DFT results

rhombohedral cobalt platinum silicide (CoPtSi₄) (#166) by DFT (LDA) → volume of the unit cell (hexagonal axes, 18 atoms) 250.5 Å³, volume per atom 13.91 Å³
tetragonal Sr₆CN₂Te (#123) by MACE-MPA-0 (machine-learned potential) → conventional cell volume (10 atoms) 265.9 Å³
orthorhombic cesium bismuth oxide (CsBiO₂) (#57) by DFT (r2SCAN) → unit cell volume 411.5 Å³, number of formula units Z 4, volume per atom 25.72 Å³
rhombohedral Mg₂Tc(BF₄)₆ (#148) by r²SCAN+rVV10 → volume of the conventional unit cell (hexagonal axes, 99 atoms) 1152 Å³
trigonal intermetallic CoIn₄Cu₅ (#156) by DFT-PBEsol → unit cell volume (10 atoms) 164.1 Å³
wurtzite indium monoantimonide by DFT-PBE → volume of the unit cell (4 atoms) 146.1 Å³
trigonal Cd₃Hg₃S₂Te₄ (#156) by PET-OMat-S (machine-learned potential) → conventional cell volume (Z = 1) 398.0 Å³
Si3Ge3N8 (R-3m) by DFT-PBEsol → cell volume V (hexagonal axes) 381.3 Å³, number of formula units Z 3